Computed values

| compound | space group | theory | result |
|---|---|---|---|
| cassiterite (SnO<sub>2</sub>) | - | vdW-DF2 | unit cell volume 79.08 Å³; number of formula units Z 2 |
| Ti3TaNb2GeSi2 | Ima2 | PET-OMAD-S (machine-learned potential) | cell volume V 565.8 Å³; number of atoms in the cell 36 |